Computed values

Within r2SCAN+rVV10, Fm-3m Pt(111) on Im-3m Fe(110) is found to have an interfacial work of separation of 5.27 J m-2, a shortest distance across the interface of 2.37 angstrom and a contact potential V_c of 0.78 eV.
A neutral vacant Co site (VCo) (8-fold site) in intermetallic Fe3Co2Ga3 (R3m) (supercell size: 48 atoms) was studied in DFT-PBEsol, where its density of states within about 0.4 eV of the Fermi energy equals 0.934 states/eV per atom, its spin polarization P close to the Fermi level equals -2.51 %, its total magnetic moment per cell equals 2.251 μ_B and its largest on-site spin moment equals 2.593 μ_B.
Within r2SCAN+rVV10, TiAl (101) (P4/mmm)/CdO (100) (Fm-3m) is found to have a shortest distance across the interface of 1.77 angstrom and a potential step due to the interface dipole of 0.74 eV.
Within PET-OMat-S (machine-learned potential), HgP2 (Pna21) (-0.75% uniaxial strain along [001]) is found to have a cell volume per atom of 23.8 Å^3/atom.
GaAs (100) (F-43m)/CuBr (100) (F-43m), coincidence cell 2 was studied in DFT-HSE06 (remark: not checked against measurements), where its valence band step from the substrate to the film equals -0.19 eV and its conduction band step from the substrate to the film equals -1.04 eV. Experiment gives the interface of GaAs with CuBr a valence band offset of 0.85 eV (GaAs's edge is the higher, photoemission) and a conduction band offset of 0.74 eV (in size, photoemission).
Co5(TeO3)4Br2 (C2/c) was studied in r2SCAN+U+rVV10, where its average Co Bader charge equals 1.42 e, its average Te Bader charge equals 2.32 e, its average Br Bader charge equals -0.66 e and its average O Bader charge equals -1.25 e.
Sr4Sb6O19 (Pn-3) was studied in DFT-r2SCAN, where its theoretical band-gap energy equals 3.05 eV.
the silver zirconium iodide Ag2ZrI8 (C2/m) was studied in r2SCAN+rVV10, where its NN Ag–I separation equals 2.75 angstrom, its closest I–I contact distance equals 2.75 angstrom and its NN Zr–I separation equals 2.88 angstrom.
Within DFT-r2SCAN, a random alloy of Hf0.25Cr0.75N (Fm-3m) is found to have an alloy mixing energy E_mix of 45.5 meV/atom, a mixing enthalpy interaction parameter of 0.486 eV per shared site, a mass per unit volume of 8.27 g/cc and an excess volume over the linear Vegard interpolation between end members of 3.1 %.
Within r2SCAN+rVV10 with HSE06 band edges, InSe (0001) (R3m)/HfS2 (0001) (P-3m1) is found to have a valence band step from the substrate to the film of 1.06 eV and a conduction band step from the substrate to the film of 0.335 eV.
Within optB86b-vdW, the yttrium hafnium zirconium antimonide Y4Hf3ZrSb4 (C2/m) is found to have a theoretical band-gap energy of 0.00 eV.
Within LDA+SOC, O (P42/mnm) (at 4 GPa) is found to have a magnetic moment of 1.00 μB per atom.